| Compound | Space group | Theory | Average hole effective mass [m0] |
|---|---|---|---|
| Cl6MgMn | R3, #146 | r2SCAN+rVV10, averaged at 300 K | 4.78 |
| Al2Te5 | C2/m | r2SCAN, averaged at 300 K | 0.46 |
| As2CaMn2 | P63/mmc, #194 | r2SCAN, averaged at 300 K | 0.51 |
| mercuric molybdate | I41/a, #88 | r2SCAN, averaged at 300 K | 3.47 |